| formula | symmetry | method | remark | net magnetic moment per formula unit [μB] |
|---|---|---|---|---|
| LiMnO₂ | P2/c | TPSS | - | 0.00 |
| Fe₃Pd | P2/m | rev-vdW-DF2 | another spin order may be lower | 8.37 |
| Ga₂HgSe₃ | Pmma | r2SCAN | - | 0.00 |
| TlFeF6 | R-3 | HSE06 | - | 0.00 |